DFT results

We ran HSE on LiO2Cl (Cmcm) (remark: doubtful: it relaxed to a cell whose proportions differ from the given one's by over 8%) and found that its calculated energy gap is 4.86 eV.